Calculated properties

compound  functional  remark  result
Si1−xGex (x = 0.3125)/Si1−xGex (x = 0.5) heterostructure, coherently strained to (110)-oriented Si  HSE06 with spin–orbit coupling  -  CBM of the second layer relative to the first layer 0.0441 eV; VBM of the first layer relative to the second layer -0.198 eV; computed energy gap of the first layer 0.848 eV; computed energy gap of the second layer 0.693 eV
GaSb/Al0.9375Ga0.0625As0.125Sb0.875 heterostructure, coherently strained to (001)-oriented GaSb  HSE06 with spin–orbit coupling  -  CBM of the second layer relative to the first layer 0.401 eV; VBM of the first layer relative to the second layer 0.487 eV; computed energy gap of the first layer 0.589 eV; computed energy gap of the second layer 1.478 eV
Si1−xGex (x = 0.375)/Si1−xSnx (x = 0.0625) heterostructure, coherently strained to (001)-oriented Ge  HSE06 with spin–orbit coupling  -  CBM of the second layer relative to the first layer -0.173 eV; VBM of the first layer relative to the second layer 0.116 eV; computed energy gap of the first layer 0.602 eV; computed energy gap of the second layer 0.545 eV
InxGa1−xAs (x = 0.3125)/AlAs1−xPx (x = 0.3125) heterostructure, coherently strained to (001)-oriented GaAs0.75Sb0.25  HSE06 with spin–orbit coupling  -  CBM of the second layer relative to the first layer 0.351 eV; VBM of the first layer relative to the second layer 0.580 eV; computed energy gap of the first layer 0.808 eV; computed energy gap of the second layer 1.740 eV
LaxY1−xInO3 (x = 0.5)/LaScxY1−xO3 (x = 0.75) heterostructure, coherently strained to (001)-oriented SrHfO3  a dielectric-dependent hybrid with spin–orbit coupling  this method failed a lab check: barrier for electrons  CBM of the second layer relative to the first layer 1.390 eV
KTaxNb1−xO3 (x = 0.25)/BaTiO3 heterostructure, coherently strained to (001)-oriented Ba0.5Pb0.5Hf0.25Sn0.75O3  a dielectric-dependent hybrid with spin–orbit coupling  this method failed a lab check: barrier for electrons  CBM of the second layer relative to the first layer 0.282 eV
GaAs1−xPx (x = 0.25)/AlP heterostructure, coherently strained to (001)-oriented GaAs0.375P0.625  HSE06 with spin–orbit coupling  -  CBM of the second layer relative to the first layer -0.620 eV; VBM of the first layer relative to the second layer 1.056 eV; computed energy gap of the first layer 1.714 eV; computed energy gap of the second layer 2.150 eV
LaScO3/KTaxNb1−xO3 (x = 0.75) heterostructure, coherently strained to (001)-oriented KTa0.75Nb0.25O3  a dielectric-dependent hybrid with spin–orbit coupling  this method failed a lab check: barrier for electrons  CBM of the second layer relative to the first layer -2.753 eV
β-Al1.25In0.25Ga0.5O3/β-Ga2O3 on β-Ga2O3(010)  a dielectric-dependent hybrid with spin–orbit coupling  -  CBM of the second layer relative to the first layer -0.751 eV; computed energy gap of the first layer 5.919 eV; computed energy gap of the second layer 5.041 eV
BiGaxSc1−xO3 (x = 0.75)/SrTiO3 heterostructure, coherently strained to (001)-oriented BiGa0.75Sc0.25O3  a dielectric-dependent hybrid with spin–orbit coupling  this method failed a lab check: barrier for electrons  CBM of the second layer relative to the first layer -0.505 eV
Al0.5Ga0.5As0.0625Sb0.9375/InAs heterostructure, coherently strained to (001)-oriented InAs  HSE06 with spin–orbit coupling  -  CBM of the second layer relative to the first layer -1.272 eV; VBM of the first layer relative to the second layer 0.368 eV; computed energy gap of the first layer 1.204 eV; computed energy gap of the second layer 0.300 eV
AlAs0.4375Sb0.5625/GaAs0.1875Sb0.8125 on InP(001)  HSE06 with spin–orbit coupling  -  CBM of the second layer relative to the first layer -0.155 eV; VBM of the first layer relative to the second layer -0.695 eV; computed energy gap of the first layer 1.480 eV; computed energy gap of the second layer 0.630 eV
In0.5Ga0.5As/InP on AlAs0.5625Sb0.4375(001)  HSE06 with spin–orbit coupling  -  CBM of the second layer relative to the first layer 0.293 eV; VBM of the first layer relative to the second layer 0.438 eV; computed energy gap of the first layer 0.654 eV; computed energy gap of the second layer 1.385 eV
InxGa1−xP (x = 0.9375)/InxGa1−xAs (x = 0.625) heterostructure, coherently strained to (110)-oriented InP  HSE06 with spin–orbit coupling  -  CBM of the second layer relative to the first layer -0.326 eV; VBM of the first layer relative to the second layer -0.472 eV; computed energy gap of the first layer 1.351 eV; computed energy gap of the second layer 0.553 eV
ZnxMg1−xS (x = 0.3125)/AlAs heterostructure, coherently strained to (110)-oriented GaAs  HSE06 with spin–orbit coupling  this method failed a lab check: barrier for electrons  CBM of the second layer relative to the first layer -0.025 eV
Zn0.25Cd0.75S0.3125Te0.6875/Hg0.5625Zn0.4375Te on CdSe0.6875Te0.3125(001)  HSE06 with spin–orbit coupling  -  CBM of the second layer relative to the first layer -0.181 eV; VBM of the first layer relative to the second layer -0.489 eV; computed energy gap of the first layer 1.227 eV; computed energy gap of the second layer 0.557 eV
Zn0.125Mg0.875S0.5Se0.5/ZnxCd1−xS (x = 0.125) heterostructure, coherently strained to (001)-oriented Zn0.125Mg0.875S0.5Se0.5  HSE06 with spin–orbit coupling  -  CBM of the second layer relative to the first layer -1.12 eV; VBM of the first layer relative to the second layer -0.338 eV; computed energy gap of the first layer 3.64 eV; computed energy gap of the second layer 2.19 eV
BaTiO3/KxNa1−xSbO3 (x = 0.5) heterostructure, coherently strained to (001)-oriented SrTiO3  a dielectric-dependent hybrid with spin–orbit coupling  this method failed a lab check: barrier for electrons  CBM of the second layer relative to the first layer -1.590 eV
Al0.375Ga0.625P0.5Sb0.5/AlAs0.3125P0.625Sb0.0625 heterostructure, coherently strained to (001)-oriented GaAs  HSE06 with spin–orbit coupling  -  CBM of the second layer relative to the first layer -0.431 eV; VBM of the first layer relative to the second layer 0.822 eV; computed energy gap of the first layer 1.31 eV; computed energy gap of the second layer 1.70 eV
GaAs/AlAs0.3125P0.625Sb0.0625 heterostructure, coherently strained to (110)-oriented GaAs  HSE06 with spin–orbit coupling  -  CBM of the second layer relative to the first layer -0.092 eV; VBM of the first layer relative to the second layer 0.558 eV; computed energy gap of the first layer 1.304 eV; computed energy gap of the second layer 1.770 eV
β-Al1.25Ga0.75O3/β-Al0.25Ga1.75O3 on β-Al0.25Ga1.75O3(−201)  a dielectric-dependent hybrid with spin–orbit coupling  -  CBM of the second layer relative to the first layer -0.874 eV; computed energy gap of the first layer 6.442 eV; computed energy gap of the second layer 5.306 eV
InxGa1−xP (x = 0.75)/In0.6875Al0.3125As0.5P0.5 heterostructure, coherently strained to (001)-oriented InP  HSE06 with spin–orbit coupling  -  CBM of the second layer relative to the first layer 0.142 eV; VBM of the first layer relative to the second layer -0.027 eV; computed energy gap of the first layer 1.337 eV; computed energy gap of the second layer 1.453 eV
In0.4375Al0.375Ga0.1875Sb/In0.875Ga0.125As0.25Sb0.75 heterostructure, coherently strained to (001)-oriented InAs0.4375Sb0.5625  HSE06 with spin–orbit coupling  a layer has next to no gap  CBM of the second layer relative to the first layer -0.699 eV; VBM of the first layer relative to the second layer -0.080 eV; computed energy gap of the first layer 0.750 eV; computed energy gap of the second layer -0.029 eV
InP/Ge0.875Sn0.125 on In0.75Ga0.25P(110)  HSE06 with spin–orbit coupling  this method failed a lab check: barrier for electrons  CBM of the second layer relative to the first layer -0.247 eV